Computed values

DFT (r2SCAN) gives Ba2B5O9Cl in Pnn2 a ferroelectric switching barrier (upper bound) of 73.1 meV/atom, an upper bound to the double-well depth of the polar distortion of 16.8 meV/atom, an ideal polarisation reversal field (upper limit) of 2686 MV/cm and an E_nonpolar − E_polar of 16.8 meV/atom.
DFT (r2SCAN) predicts that Ga2GeO4 in Ama2 has a ferroelectric switching barrier (upper bound) of 216 meV/atom, an upper bound to the double-well depth of the polar distortion of 205 meV/atom, an ideal polarisation reversal field (upper limit) of 60.1 MV/cm and an E_nonpolar − E_polar of 216 meV/atom.
DFT (r2SCAN) gives TiPb3O5 in P21 a ferroelectric switching barrier (upper bound) of 64.9 meV/atom, an upper bound to the double-well depth of the polar distortion of 64.9 meV/atom and an E_nonpolar − E_polar of 64.9 meV/atom.